MnSe4Sn [P2/m], nanosheet, 1-layer slab by PBEsol+DMFT -> long-time d-shell moment in the paramagnet (maximum over sites) 3.216 μ_B, highest instantaneous on-site magnetic moment of the d electrons 3.439 μ_B
S3Se2TeTi3 [P3m1] by PBEsol+DMFT -> long-time d-shell moment in the paramagnet (maximum over sites) 0.160 μ_B, highest instantaneous on-site magnetic moment of the d electrons 1.537 μ_B, quasiparticle mass enhancement factor m*/mb 1.142
In2Mn [P4/mmm] by PBEsol+DMFT -> long-time d-shell moment in the paramagnet (maximum over sites) 3.099 μ_B, highest instantaneous on-site magnetic moment of the d electrons 3.348 μ_B
A15 Mo3Si [Pm-3n], Nb substituting for Si, 25% Nb by PBEsol+DMFT -> long-time d-shell moment in the paramagnet (maximum over sites) 0.105 μ_B, highest instantaneous on-site magnetic moment of the d electrons 1.745 μ_B
Br4FeNa2 [Cmmm] by PBEsol+DMFT -> long-time d-shell moment in the paramagnet (maximum over sites) 3.889 μ_B, highest instantaneous on-site magnetic moment of the d electrons 3.904 μ_B
copper(II) metasilicate [Pmma], Pt replacing Cu, substitution level 1/6 by PBEsol+DMFT (remark: not the ground state) -> long-time d-shell moment in the paramagnet (maximum over sites) 0.869 μ_B, highest instantaneous on-site magnetic moment of the d electrons 0.941 μ_B
Mg4Ni3Pd3Ta2 [P4/mmm] by PBEsol+DMFT -> long-time d-shell moment in the paramagnet (maximum over sites) 0.075 μ_B, highest instantaneous on-site magnetic moment of the d electrons 0.990 μ_B, quasiparticle mass enhancement factor m*/mb 1.113
B2 RuTi [Pm-3m], uniaxially strained by -1.5% along [111], zero transverse strain by PBEsol+DMFT -> long-time d-shell moment in the paramagnet (maximum over sites) 0.067 μ_B, highest instantaneous on-site magnetic moment of the d electrons 1.557 μ_B, quasiparticle mass enhancement factor m*/mb 1.115
VMn2As [Fm-3m] by PBEsol+DMFT -> long-time d-shell moment in the paramagnet (maximum over sites) 0.097 μ_B, highest instantaneous on-site magnetic moment of the d electrons 1.847 μ_B
B2Co3Ho [P6/mmm], uniaxial strain ε = +1.5% along [11-20] by PBEsol+DMFT -> long-time d-shell moment in the paramagnet (maximum over sites) 0.142 μ_B, highest instantaneous on-site magnetic moment of the d electrons 1.417 μ_B, quasiparticle mass enhancement factor m*/mb 1.318
STi2 [P-3m1] by PBEsol+DMFT -> long-time d-shell moment in the paramagnet (maximum over sites) 0.074 μ_B, highest instantaneous on-site magnetic moment of the d electrons 1.625 μ_B, quasiparticle mass enhancement factor m*/mb 1.192
VPt2SSe5 [Cm] by PBEsol+DMFT -> long-time d-shell moment in the paramagnet (maximum over sites) 1.180 μ_B, highest instantaneous on-site magnetic moment of the d electrons 2.036 μ_B, quasiparticle mass enhancement factor m*/mb 2.756
CoNi2Si6 [P-3m1] by PBEsol+DMFT -> long-time d-shell moment in the paramagnet (maximum over sites) 0.032 μ_B, highest instantaneous on-site magnetic moment of the d electrons 1.272 μ_B, quasiparticle mass enhancement factor m*/mb 1.057
ZrMnTe4 [P-3m1] by PBEsol+DMFT -> long-time d-shell moment in the paramagnet (maximum over sites) 3.213 μ_B, highest instantaneous on-site magnetic moment of the d electrons 3.423 μ_B
tetragonal iron hemiboride [I4/mcm] by PBEsol+DMFT -> long-time d-shell moment in the paramagnet (maximum over sites) 1.064 μ_B, highest instantaneous on-site magnetic moment of the d electrons 2.023 μ_B, quasiparticle mass enhancement factor m*/mb 2.447
SrPtNi4 [P-6m2] by PBEsol+DMFT -> long-time d-shell moment in the paramagnet (maximum over sites) 0.575 μ_B, highest instantaneous on-site magnetic moment of the d electrons 1.028 μ_B, quasiparticle mass enhancement factor m*/mb 2.651
Co4NiPd [Amm2] by PBEsol+DMFT -> long-time d-shell moment in the paramagnet (maximum over sites) 1.096 μ_B, highest instantaneous on-site magnetic moment of the d electrons 1.725 μ_B, quasiparticle mass enhancement factor m*/mb 2.556
CoFePt2 [Imm2] by PBEsol+DMFT -> long-time d-shell moment in the paramagnet (maximum over sites) 2.635 μ_B, highest instantaneous on-site magnetic moment of the d electrons 2.841 μ_B
PtNiPb2O6 [R3] by PBEsol+DMFT -> long-time d-shell moment in the paramagnet (maximum over sites) 1.826 μ_B, highest instantaneous on-site magnetic moment of the d electrons 1.883 μ_B
C2CrIn2Zr3 [P3m1] by PBEsol+DMFT -> long-time d-shell moment in the paramagnet (maximum over sites) 1.423 μ_B, highest instantaneous on-site magnetic moment of the d electrons 2.419 μ_B, quasiparticle mass enhancement factor m*/mb 2.085
Hf5Mn4Cu [P4/mmm], +2.4% uniaxial strain along [110] by PBEsol+DMFT -> long-time d-shell moment in the paramagnet (maximum over sites) 0.804 μ_B, highest instantaneous on-site magnetic moment of the d electrons 2.050 μ_B, quasiparticle mass enhancement factor m*/mb 1.462
Ge2La2NbZr [Immm] by PBEsol+DMFT -> long-time d-shell moment in the paramagnet (maximum over sites) 0.183 μ_B, highest instantaneous on-site magnetic moment of the d electrons 1.761 μ_B, quasiparticle mass enhancement factor m*/mb 1.035
LaNi4Al2 [I4/mmm] by PBEsol+DMFT -> long-time d-shell moment in the paramagnet (maximum over sites) 0.076 μ_B, highest instantaneous on-site magnetic moment of the d electrons 0.989 μ_B, quasiparticle mass enhancement factor m*/mb 1.320
MnPt2Ni3 [Pmmm] by PBEsol+DMFT -> long-time d-shell moment in the paramagnet (maximum over sites) 3.475 μ_B, highest instantaneous on-site magnetic moment of the d electrons 3.656 μ_B
SSeTi [P63mc], lattice fixed to that of SnSSe by PBEsol+DMFT -> long-time d-shell moment in the paramagnet (maximum over sites) 0.040 μ_B, highest instantaneous on-site magnetic moment of the d electrons 1.420 μ_B
C3NNb2V2 [R-3m] by PBEsol+DMFT -> long-time d-shell moment in the paramagnet (maximum over sites) 0.076 μ_B, highest instantaneous on-site magnetic moment of the d electrons 1.744 μ_B, quasiparticle mass enhancement factor m*/mb 1.153
manganese thiochromite [P-1] by PBEsol+DMFT -> long-time d-shell moment in the paramagnet (maximum over sites) 4.475 μ_B, highest instantaneous on-site magnetic moment of the d electrons 4.538 μ_B
R-phase BFO, [0001]–[11-20] shear strain: +3.6% by PBEsol+DMFT -> long-time d-shell moment in the paramagnet (maximum over sites) 4.685 μ_B, highest instantaneous on-site magnetic moment of the d electrons 4.714 μ_B
Al3Fe5 [Im-3m], (001)-plane biaxial strain: +2%, cell clamped out of plane by PBEsol+DMFT -> long-time d-shell moment in the paramagnet (maximum over sites) 2.188 μ_B, highest instantaneous on-site magnetic moment of the d electrons 2.522 μ_B
Fe4MnNi15 [P4/mmm] by PBEsol+DMFT -> long-time d-shell moment in the paramagnet (maximum over sites) 3.508 μ_B, highest instantaneous on-site magnetic moment of the d electrons 3.673 μ_B
TaNbC [Fmmm] by PBEsol+DMFT -> long-time d-shell moment in the paramagnet (maximum over sites) 0.000 μ_B, highest instantaneous on-site magnetic moment of the d electrons 1.678 μ_B, quasiparticle mass enhancement factor m*/mb 1.040
Cu2FeMnTe4 [P-42m] by PBEsol+DMFT -> long-time d-shell moment in the paramagnet (maximum over sites) 3.505 μ_B, highest instantaneous on-site magnetic moment of the d electrons 3.690 μ_B